According to HISS, Ni1 Pd2 Zn1 in Fm-3m has a volume of the unit cell (16 atoms) of 216.3 Å³.
According to WC, A15 Nb₃Bi has a volume of the conventional unit cell (8 atoms) of 152.5 Å³.
According to PET-OMat-S (machine-learned potential), 1T-lithium titanium disulfide in P-3m1 has a volume of the unit cell of 63.79 Å³ and a number of atoms in the cell of 4.
According to r²SCAN, Fe4 Ga1 Mn1 in P-1 has a volume of the conventional unit cell of 150.1 Å³ and a number of atoms in the cell of 12.
According to PBE, Fe1 In7 Ir2 in Fmm2 has a cell volume of 1726 Å³ and a number of atoms in the cell of 80.
At the PBE level, N3 Nb2 Ti1 in P2/m shows a unit-cell volume (Z = 2) of 124.9 Å³ and a volume per atom of 10.41 Å³.
At the r²SCAN level, Hf3 S8 Sr2 in C2/m shows a unit cell volume of 665.3 Å³ and a number of formula units Z of 2.
According to r²SCAN+rVV10, dimethylammonium copper trichloride in C2/c has a unit cell volume (Z = 8) of 1385 Å³.
At the LDA level, La2CeIr9 in R3m shows a volume of the conventional unit cell (hexagonal axes, Z = 3) of 637.3 Å³ and a volume per atom of 17.70 Å³.
According to r²SCAN, NaSr2YMg8N8 in C2/m has a volume of the conventional unit cell of 544.4 Å³, a number of formula units Z of 2 and a volume per atom of 13.61 Å³.
At the PET-OMat-S (machine-learned potential) level, Bi1 Sb1 Tl2 in R3m shows a cell volume V (hexagonal axes, 12 atoms) of 493.0 Å³.
At the MEAM (force field) level, L10 CoNi shows a unit cell volume of 22.03 Å³, a number of atoms in the cell of 2 and a volume per atom of 11.01 Å³.
At the PBEsol+SOC level, Sb3Se2 in R-3m shows a unit-cell volume (hexagonal axes, 15 atoms) of 403.6 Å³ and a volume per atom of 26.90 Å³.
According to r²SCAN, Fe1 O36 Zn35 in P3m1 has a conventional cell volume (72 atoms) of 852.5 Å³.
According to LDA, Al2 Ga3 In1 Sb6 in Pmm2 has a unit-cell volume (12 atoms) of 348.8 Å³.
At the r²SCAN+U level, Bi2NiTiO6 in P21/c shows a volume of the unit cell (20 atoms) of 239.8 Å³.
According to PBEsol, Hf2 Mo3 N6 W1 in P3m1 has a unit cell volume of 124.9 Å³ and a number of formula units Z of 1.
At the rev-vdW-DF2 level, Br3 I1 O2 Y4 in Cm shows a unit cell volume of 526.5 Å³ and a number of formula units Z of 2.
According to r²SCAN+rVV10, Re1 Ta4 Te2 W1 in P4mm has a volume of the conventional unit cell of 157.2 Å³, a number of atoms in the cell of 8 and a volume per atom of 19.65 Å³.
According to LDA, antifluorite dimagnesium silicide has a volume of the unit cell (Z = 4) of 248.8 Å³.
According to r²SCAN, Ce2 Pu1 S6 in Immm has a unit cell volume of 418.1 Å³ and a number of formula units Z of 2.
According to r²SCAN, Sr3SeO6 in R-3 has a cell volume V (hexagonal axes) of 415.2 Å³ and a number of atoms in the cell of 30.
At the rigid-ion Morse (force field) level, Ge1 Mg4 O8 Si1 in F-43m shows a unit cell volume of 562.2 Å³, a number of formula units Z of 4 and a volume per atom of 10.04 Å³.
According to r²SCAN, Ag1 Cu1 In1 in Cm has a volume of the unit cell of 402.9 Å³ and a number of atoms in the cell of 24.
At the PBEsol level, dicalcium stannate in Cmce shows a unit cell volume (Z = 4) of 377.8 Å³.
According to r²SCAN+U, O8 V3 Zn2 in P31c has a cell volume V of 274.6 Å³ and a number of formula units Z of 2.
According to MACE-MPA-0 (machine-learned potential), AuAlGa in F-43m has a volume of the unit cell (Z = 4) of 228.4 Å³ and a volume per atom of 19.03 Å³.
According to r²SCAN+rVV10, Ag1 Li1 S3 Si1 in P2₁/c has a unit cell volume of 495.1 Å³, a number of atoms in the cell of 24 and a volume per atom of 20.63 Å³.
According to r²SCAN, Co1 La2 Ni1 in Amm2 has a volume of the unit cell (8 atoms) of 192.7 Å³.
At the optB86b-vdW level, Ba4 O1 Te3 in Pm-3m shows a cell volume V (Z = 1) of 310.2 Å³ and a volume per atom of 38.77 Å³.
At the r²SCAN+rVV10 level, lead(II) selenide in P6₃/mmc shows a unit-cell volume (Z = 4) of 232.3 Å³.
According to MS1, cubic perovskite rubidium trichloromanganate has a unit cell volume (Z = 1) of 130.9 Å³.